First-principles data

Task: estimate the HSEsol result for Ga2Al2PSb2As in Pmm2.
Answer: volume of the unit cell 197.0 Å³ and number of atoms in the cell 8

Task: estimate the r²SCAN result for W3NbO8 in Cm, monoclinic.
Answer: cell volume V 298.2 Å³ and number of atoms in the cell 24

Q: What does HSE give for SrLi4P2 in R-3m, rhombohedral?
A: The cell volume (hexagonal axes) is 369.8 Å³ and the number of formula units Z is 3.

Task: estimate the r2SCAN+D4 result for GaInZn2MgO6 in Pm, monoclinic.
Answer: unit-cell volume 259.6 Å³ and number of atoms in the cell 22